Computed values

| crystal | symmetry | case | method | result |
|---|---|---|---|---|
| Ca4SmO10B3 | Cm | - | r²SCAN | refractive index n for polarisation along θ = 27° from z, φ = 180° from x 1.724; n (E ∥ b) 1.750; refractive index n for polarisation along θ = 63° from z, φ = 0° from x 1.758 |
| Pd3CoS | R-3c | - | r²SCAN | modulus of rigidity (G) 43 GPa; Young's modulus E 116 GPa |
| β-K2SO4-type Tl2SeO4 | - | - | r²SCAN | rms vibrational amplitude of thallium along a single axis at T = 0 K 0.050 Å; rms vibrational amplitude of selenium along a single axis at T = 0 K 0.046 Å; rms vibrational amplitude of oxygen along a single axis at T = 0 K 0.086 Å |
| Ca2B2O5 | P2_1/c | - | r²SCAN | ε_∞ 2.80; ionic dielectric constant 4.83; optical index n 1.67; birefringence Δn 0.096; R (below E_g) 0.063; high-frequency polarizability α_∞ 9.54 Å³ per formula unit |
| NbLaSi3 | P6_3/mmc | - | r²SCAN | La 5d PDOS at E_F (states/eV/La atom) 0.29; La 4f PDOS at E_F (states/eV/La atom) 0.15; Nb 4d PDOS at E_F (states/eV/Nb atom) 1.20; Si 3p PDOS at E_F (states/eV/Si atom) 0.24 |
| Pt2NiSe6 | C2/m | - | r2SCAN+rVV10 | bulk/shear modulus ratio 1.94; longitudinal sound velocity v_L 2.93 km s⁻¹; transverse wave speed c_T 1.62 km s⁻¹; average speed of sound 1.80 km s⁻¹; T_D 192 K; minimum lattice thermal conductivity κ_min 0.44 W m⁻¹ K⁻¹ |
| GaZnAsS | R3m | conduction-band electrons | r2SCAN+SOC | highest power factor normalised by the relaxation time at 300 K 4.0 ×10¹⁰ W/(m K² s); highest power factor normalised by the relaxation time at 600 K 16 ×10¹⁰ W/(m K² s); highest power factor normalised by the relaxation time at 900 K 37 ×10¹⁰ W/(m K² s) |
| Ca2NiCoSi4O12 | C2 | - | r2SCAN+U | stiffness matrix element C44 73.1 GPa; stiffness matrix element C55 51.9 GPa; stiffness matrix element C66 69.6 GPa; stiffness matrix element C15 21.6 GPa; stiffness matrix element C25 13.2 GPa; stiffness matrix element C35 23.9 GPa |
| AuNb4 | C2/m | - | r²SCAN | density of electronic states g(E) within roughly 0.2 eV on either side of the Fermi level 0.875 states/eV per atom |
| monoclinic Nb2SrO6 | - | at 600 K | r²SCAN | lattice thermal conductivity along the a axis 3.0 W m⁻¹ K⁻¹; lattice thermal conductivity along [010] 2.1 W m⁻¹ K⁻¹; lattice thermal conductivity along the c axis 2.2 W m⁻¹ K⁻¹ |
| Al3CuNi2 | P-3m1 | - | r²SCAN | incompressibility 164 GPa |
| Ni9Mg2Ca | R-3m | (10-11) slab, outermost layer Ni, subsurface Mg | r²SCAN | E_vac − E_F 3.94 eV |
| TiHfCa2O6 | P2_1/c | p-type transport | HSE06+SOC | highest power factor normalised by the relaxation time at 300 K 9.7 ×10¹⁰ W/(m K² s); highest power factor normalised by the relaxation time at 600 K 25 ×10¹⁰ W/(m K² s); highest power factor normalised by the relaxation time at 900 K 33 ×10¹⁰ W/(m K² s) |
| YbUB2O6 | R-3 | - | r2SCAN+U | Yb 5d PDOS per atom integrated over occupied states 0.9; centroid of the occupied Yb 5d PDOS (E_F = 0) -6.29 eV; Yb 4f PDOS per atom integrated over occupied states 13.5; centroid of the occupied Yb 4f PDOS (E_F = 0) -1.10 eV; U 6d PDOS per atom integrated over occupied states 1.2; centroid of the occupied U 6d PDOS (E_F = 0) -6.58 eV |
| Cl3F | Cmc2_1 | - | PBEsol+D3(BJ) | cell volume per atom 22.0 A^3/atom |
| lithiophorite (LiMn3Al2O12H6) | - | - | HSE06 | max abs(m) in Mn atomic spheres 3.37 μB |